LaNi2Sn2 in I4/mmm; PET-OMat-S (machine-learned potential); cell volume 211.0 Å³; number of formula units Z 2
orthorhombic CsCr2Br7 in Fdd2, #43; PBE; cell volume (Z = 8) 2540 Å³; volume per atom 31.75 Å³
Zr5Ge3 in P63/mcm; r2SCAN; cell volume (Z = 2) 317.8 Å³; volume per atom 19.86 Å³
orthorhombic Fe2Pd3Pt2Ni in Amm2, #38; PBEsol; cell volume 216.1 Å³; number of atoms in the cell 16; volume per atom 13.51 Å³
monoclinic V2MoO7 in P21, #4; HSE06+D3; cell volume (40 atoms) 413.2 Å³; volume per atom 10.33 Å³
trigonal ZrSnPtS6 in P3m1, #156; r²SCAN+D3(BJ); cell volume 192.3 Å³; number of formula units Z 1
triclinic Ni2ZrO5 in P1, #1; r²SCAN+U; cell volume 169.3 Å³; number of formula units Z 2
orthorhombic KLi2As in Pmmn, #59; r²SCAN+rVV10; cell volume (8 atoms) 183.0 Å³; volume per atom 22.88 Å³
cubic MgLuCu2 in Fm-3m, #225; HISS; cell volume (Z = 4) 287.2 Å³
B2 NiAl; MS2; cell volume (Z = 1) 23.47 Å³
Al2CO in P-4m2; PBEsol; cell volume 44.40 Å³; number of formula units Z 1
In2GaSb2As in Cm; PBE; cell volume (12 atoms) 382.7 Å³
tetragonal KLaZr2O6 in P4/mmm, #123; PBEsol; cell volume (10 atoms) 139.2 Å³; volume per atom 13.92 Å³
monoclinic Sr2Ca3Y4O11 in C2/m, #12; PBE; cell volume (Z = 2) 596.8 Å³
rhombohedral CaLa2P in R-3m, #166; r²SCAN+rVV10; cell volume (hexagonal axes) 435.2 Å³; number of formula units Z 3
monoclinic K2CeBiSe4 in P2/m, #10; r²SCAN+rVV10; cell volume (Z = 1) 244.3 Å³